Compound; Symmetry; Case; Method; κ-weighted median phonon group velocity for transport along the most conductive direction [km/s]
AgPd(SO4)2; C2/m, monoclinic; T = 300 K; r2SCAN; 1.9